With r²SCAN, we obtain for trigonal IrAlBiO6 (P-31c) (at 600 K) a phonon thermal conductivity (κ_ph) of 2.4 W m-1 K-1, a monoisotopic lattice thermal conductivity of 2.4 W m-1 K-1, a lattice thermal conductivity at a crystallite size of 100 nm of 2.1 W m-1 K-1, a phonon thermal diffusivity of 0.77 mm²/s, a C_V/V of 3.15 MJ/(m³ K) and an anharmonic linewidth/frequency (heat-capacity-weighted, %) of 3.4.
With r2SCAN+U, we obtain for Ba2MnTaO6 (I4/mmm) (at 600 K) an a-axis lattice thermal conductivity of 3.8 W m-1 K-1, a lattice contribution to the b-axis thermal conductivity of 3.8 W m-1 K-1 and a c-axis lattice thermal conductivity of 2.8 W m-1 K-1.
Calculations on triclinic MoHf2O6 (P-1) (at 600 K) with r2SCAN+U yield an a-axis lattice thermal conductivity of 12 W m-1 K-1, a lattice contribution to the b-axis thermal conductivity of 7.2 W m-1 K-1 and a c-axis lattice thermal conductivity of 8.3 W m-1 K-1.
With r²SCAN, we obtain for triclinic Al2CaSrSi2N6 (P1) (at 600 K) an a-axis lattice thermal conductivity of 6.2 W m-1 K-1, a lattice contribution to the b-axis thermal conductivity of 6.7 W m-1 K-1 and a c-axis lattice thermal conductivity of 6.2 W m-1 K-1.
With r2SCAN+rVV10, we obtain for Sr3AsP (P21/c) (at 600 K) an a-axis lattice thermal conductivity of 0.96 W m-1 K-1, a lattice contribution to the b-axis thermal conductivity of 0.75 W m-1 K-1 and a c-axis lattice thermal conductivity of 0.92 W m-1 K-1.
With r2SCAN+U, we obtain for Sr2MnAlO5 (Ima2) (at 600 K) a phonon thermal conductivity (κ_ph) of 1.8 W m-1 K-1, a monoisotopic lattice thermal conductivity of 1.8 W m-1 K-1, a lattice thermal conductivity at a crystallite size of 100 nm of 1.7 W m-1 K-1, a phonon thermal diffusivity of 0.63 mm²/s, a C_V/V of 2.94 MJ/(m³ K) and an anharmonic linewidth/frequency (heat-capacity-weighted, %) of 7.5.
With r2SCAN+rVV10, we obtain for HgCd3S4 (P-43m) (at 300 K) a phonon thermal conductivity (κ_ph) of 2.1 W m-1 K-1, a monoisotopic lattice thermal conductivity of 2.1 W m-1 K-1, a lattice thermal conductivity at a crystallite size of 100 nm of 1.6 W m-1 K-1, a phonon thermal diffusivity of 1.3 mm²/s, a C_V/V of 1.53 MJ/(m³ K) and an anharmonic linewidth/frequency (heat-capacity-weighted, %) of 2.5.
With r²SCAN, we obtain for monoclinic BaSF (C2/m) (at 300 K) an a-axis lattice thermal conductivity of 3.1 W m-1 K-1, a lattice contribution to the b-axis thermal conductivity of 3.2 W m-1 K-1 and a c-axis lattice thermal conductivity of 2.4 W m-1 K-1.